| crystal | method | remark | computed lower sheet's gap [eV] | computed upper sheet's gap [eV] |
|---|---|---|---|---|
| MoTeS/HfSe2 heterobilayer | HSE06 with r2SCAN's spin-orbit shift | - | 1.13 | 1.49 |
| MoxW1−xS2 (x = 0.25)/MoTe2 heterobilayer | HSE06 with r2SCAN's spin-orbit shift | - | 1.367 | 2.048 |
| SnSe2/antimonene heterobilayer | HSE06 with r2SCAN's spin-orbit shift | unreliable, as it has next to no gap | 1.47 | 1.45 |
| ZrSe3 on ZrSe2 | HSE06 with r2SCAN's spin-orbit shift | - | 1.075 | 1.222 |